Simulation summary

Within r²SCAN+rVV10, wurtzite-stannite Cu₂ZnSiS₄(010) deposited on rhombohedral InSe(0001) is found to have an ideal work of separation of 0.257 J m⁻², a minimum interfacial distance of 3.45 Å and an interface dipole (ID) of -0.0250 eV. Within anisotropic Eliashberg theory in r²SCAN, intermetallic Mg₂RhAg in P4/mmm is found to have a Tc (anisotropic Eliashberg, r2SCAN, any SOC correction included) of 0.0 K. The 119Sn Mössbauer spectrum of Ag8Ga2Sn in Imm2 was studied in r²SCAN, where its Sn isomer shift δ (vs. CaSnO₃ or SnO₂) equals 2.00 mm/s, its ΔEQ(Sn) equals -0.25 mm/s, its tin electric field gradient (Vzz) equals 2.82 ×10²¹ V/m² and its ηQ(Sn) equals 0.58. Within r²SCAN, intermetallic CaCu₂Al₅(011) in Immm (terminated by half a plane of Ca, with Al beneath) is found to have a work function φ of 3.51 eV.